DFT results

Ti3Nb2N5 [R-3m] by PBEsol => conventional cell volume (hexagonal axes, Z = 3) 293.5 Å³
VO(OH) [Pc] by r2SCAN+U => conventional cell volume 66.48 Å³, number of atoms in the cell 8
Re2Ag [Fmmm] by r2SCAN => conventional cell volume (12 atoms) 189.5 Å³, volume per atom 15.79 Å³
BiSnHo [Cmcm, orthorhombic] by r2SCAN+rVV10 => conventional cell volume 328.6 Å³, number of formula units Z 4
Cu2AgCo [P3m1, trigonal] by PET-OMat-S (machine-learned potential) => conventional cell volume (4 atoms) 52.91 Å³
EuZn2P2 [P-3m1] by rev-vdW-DF2 => conventional cell volume 97.20 Å³, number of atoms in the cell 5
WHfCN [P3m1, trigonal] by r2SCAN+D3(BJ)-ATM => conventional cell volume (Z = 1) 44.46 Å³
MoZn2O5 [P21/c, monoclinic] by r2SCAN => conventional cell volume (Z = 4) 408.0 Å³